Computed values

compound & symmetry & functional & result \\
\hline
Y$_2$Rh$_3$PtSi$_4$ & P$\bar{4}$m2, tetragonal & DFT (r2SCAN) & Bader volume averaged over Y sites 14.6 Å3; Bader volume averaged over Rh sites 20.6 Å3; Bader volume averaged over Pt sites 22.2 Å3; Bader volume averaged over Si sites 13.0 Å3 \\
LaPtCu$_4$ & F$\bar{4}$3m, cubic & DFT (r2SCAN) & bare plasma frequency ω$_{pl}$ 4.17 eV; Fermi-surface rms average of v$_F$ 4.11 ×10⁵ m/s; ρ·λ 12.8 ×10⁻¹⁶ Ω m² \\
Pd$_5$CdP & P4/mmm, tetragonal & DFT (r2SCAN) & phonon-limited basal-plane resistivity at 300 K 10.80 uOhm cm; phonon contribution to the c-axis resistivity at 300 K 9.443 uOhm cm; λ$_{ep}$ 0.186; electronic mean free path ℓ at 300 K 16.62 nm \\
CaY$_2$ZrN$_4$ & P2/m, monoclinic & DFT (r2SCAN) & shear modulus of elasticity 132 GPa; modulus of elasticity 315 GPa; negative ratio of transverse to axial strain 0.20; crystallographic density D$_x$ 5.46 g/cm³; inverse volume compressibility 174 GPa; universal elastic anisotropy (A$_U$) 0.01 \\